Calculated properties

formula; space group; system; theory; B0 [GPa]
orthorhombic W₄Si₃C; #42; -; PET-MAD-S 1.6 (machine-learned potential); 220
cubic praseodymium dodecaboride; #225; -; r²SCAN; 220
Co2FeSi; F-43m; -; r²SCAN; 200
monoclinic La₃ZnSn₃; #12; -; r²SCAN; 58
Tb3Cu4Ge4; Immm; -; r²SCAN; 108
tetragonal Ba₂YO₃Br; #129; -; r²SCAN; 59
ZrNi2Ga5; I4/mmm; -; r²SCAN; 126
orthorhombic Ca₅Ge₂P₆; #55; -; r²SCAN; 56
tetragonal Y₂Zn₂In; #127; -; r²SCAN; 70
tetragonal Ca₃AsBrCl₂; #123; same cell size and shape as Ca₃PBrCl₂; BEEF-vdW; 41
orthorhombic Y₂CoRhAl; #44; -; r²SCAN; 93
rhombohedral Sc₃Ni₈Cu; #160; -; r²SCAN; 162
Mn3GeC; Cmcm; -; r²SCAN; 127
rhombohedral LaAlH₆; #166; -; r²SCAN; 69
Y5Ge4; Cmce; -; r²SCAN; 75
monoclinic HfTi₃Si₄; #6; -; r²SCAN; 155